compound  space group  theory  remark  result
zinc-blende ZnSe  -  PET-OMat (a learned potential that was trained on PBE), at its own relaxed structure and not DFT's  -  unit-cell volume 189.1 Å³; number of formula units Z 4
tetragonal TiCoAgAl  P4mm  EAM (force field)  doubtful: it relaxed to a cell whose proportions differ from the given one's by over 8%  unit cell volume (Z = 1) 62.95 Å³
SrGa2SiSe6  P1  GGA-PBE  -  unit cell volume 276.4 Å³; number of formula units Z 1; volume per atom 27.64 Å³
orthorhombic K2Pt2Bi  Immm  r²SCAN  -  unit cell volume (Z = 2) 276.8 Å³; volume per atom 27.68 Å³
tetragonal Hf5Pd  P4/mmm  r²SCAN  -  volume of the conventional unit cell 125.3 Å³; number of formula units Z 1
monoclinic Cu2Ni7O12  C2/m  r²SCAN+U  -  unit-cell volume (Z = 2) 420.8 Å³; volume per atom 10.02 Å³
tetragonal LaTaO4  P-4m2  DFT-LDA  -  unit cell volume (Z = 1) 71.82 Å³
Cd3ZnS4  P-43m  HSE  -  unit cell volume 192.1 Å³; number of formula units Z 1; volume per atom 24.01 Å³
monoclinic LiAl7Si2N10  P21  r²SCAN  -  cell volume V (Z = 2) 404.0 Å³; volume per atom 10.10 Å³
monoclinic Li2CoMnO4  P2/m  r²SCAN+U  -  cell volume V 70.16 Å³; number of atoms in the cell 8
monoclinic ordered Sn0.75Ge0.25O2  P2  GGA-PBEsol  -  unit cell volume 135.1 Å³; number of atoms in the cell 12
hexagonal La2In  P63/mmc  r²SCAN  -  cell volume 198.6 Å³; number of formula units Z 2
tetragonal Ta2GaSb3  P-4m2  r²SCAN  -  unit-cell volume (Z = 1) 122.2 Å³
tetragonal Sr2Ag  I4/mmm  GGA-PBEsol  -  conventional cell volume 214.2 Å³; number of formula units Z 2
hexagonal Hf3Ir2In3  P-62m  r²SCAN  -  volume of the unit cell 157.6 Å³; number of atoms in the cell 8
orthorhombic Y2NiSe  Cmcm  r²SCAN  -  cell volume V 356.0 Å³; number of formula units Z 4
orthorhombic Ni5Zn3  Cmmm  r²SCAN  -  unit cell volume 180.5 Å³; number of formula units Z 2
tetragonal HfNiAu  I4mm  r²SCAN  -  cell volume V 96.90 Å³; number of formula units Z 2
zinc-blende SnC  -  rSCAN  -  cell volume V 129.0 Å³; number of atoms in the cell 8; volume per atom 16.13 Å³
tetragonal FeMn2PtNi4  P4mm  MACE-MPA-0 (machine-learned potential)  -  volume of the conventional unit cell 96.45 Å³; number of atoms in the cell 8; volume per atom 12.06 Å³
tetragonal ScCu4ZnAl2  P4/mmm  r²SCAN  -  unit cell volume 110.6 Å³; number of atoms in the cell 8
NiAs-type RhBi  -  r²SCAN  -  cell volume V (4 atoms) 84.21 Å³
rhombohedral Cs2LuScTe4  R-3m  GGA-PBEsol  -  unit cell volume (hexagonal axes) 853.1 Å³; number of formula units Z 3
hexagonal Lu2Sn  P63/mmc  r²SCAN  -  unit cell volume (Z = 2) 152.3 Å³
tetragonal LaFeGa2O6  I-42m  GGA-PBEsol  -  conventional cell volume 215.3 Å³; number of atoms in the cell 20; volume per atom 10.77 Å³
tetragonal In2NAs  P-4m2  LAK  -  cell volume V (Z = 1) 89.17 Å³
NaMgAs  R-3m  r²SCAN  -  unit-cell volume (hexagonal axes) 415.8 Å³; number of atoms in the cell 18; volume per atom 23.10 Å³
orthorhombic CSi5  C222  PET-OMat-S (machine-learned potential)  -  unit cell volume (Z = 4) 397.1 Å³
triclinic IFCl2  P-1  r²SCAN+D3(BJ)  -  volume of the unit cell 210.6 Å³; number of formula units Z 2
monoclinic In5AlSbPAs4  Pm  GGA-PBE  -  volume of the unit cell (12 atoms) 348.2 Å³
NbC  P-6m2  HSE  -  unit cell volume 22.80 Å³; number of formula units Z 1; volume per atom 11.40 Å³
orthorhombic YInSc4Ga2N8  C222  PET-OMAD-S (machine-learned potential)  -  unit-cell volume 365.4 Å³; number of formula units Z 2